DFT results

Calculations on K₂CdGeSe₃S (Cmc2₁) with HSE yield a ΔE relative to the Cm configuration of -0.391 meV atom⁻¹.